{"formula": "alpha-AgVO3", "sg": "C2/c", "xc": "DFT-HSE06", "calculated band gap Eg [eV]": 3.13}
{"formula": "SrZnIrO5", "sg": "C2/c", "xc": "DFT-HSE06", "calculated band gap Eg [eV]": 1.47}
{"formula": "Ba4Co2O9", "sg": "P-3m1", "xc": "DFT-r2SCAN", "calculated band gap Eg [eV]": 0.30}
{"formula": "MnRu4Pb3", "sg": "I4/mmm", "case": "+1.6% biaxial strain in the (001) plane, other dimensions held", "xc": "DFT-HSE06", "calculated band gap Eg [eV]": 0.00}
{"formula": "Au5Se", "sg": "P-62m", "xc": "HISS", "calculated band gap Eg [eV]": 0.00}
{"formula": "Ba10Bi4O3", "sg": "I4/mmm", "xc": "DFT-HSE06", "calculated band gap Eg [eV]": 0.00}
{"formula": "Ca3SeO6", "sg": "R-3", "xc": "LAK", "calculated band gap Eg [eV]": 3.78}
{"formula": "BaSnF4", "sg": "P4/nmm", "xc": "GW (G0W0@r²SCAN)", "calculated band gap Eg [eV]": 5.83}
{"formula": "In2Se3", "sg": "Imm2", "xc": "DFT-HSE06", "calculated band gap Eg [eV]": 1.13, "lab value": "In2Se3 (phase not stated): band gap 1.3 eV"}
{"formula": "ScHfRuPt", "sg": "F-43m", "case": "lattice parameters set to ScHfRuCo values", "xc": "DFT-r2SCAN", "calculated band gap Eg [eV]": 0.00}
{"formula": "RuTiAl", "sg": "I4mm", "case": "shear strain of +6.75% between the [110] and [001] directions", "xc": "DFT-HSE06", "calculated band gap Eg [eV]": 0.00}
{"formula": "Cd3Hg2S3Te2", "sg": "I-4m2", "case": "-1.2% [001] uniaxial strain", "xc": "DFT-r2SCAN", "calculated band gap Eg [eV]": 0.28}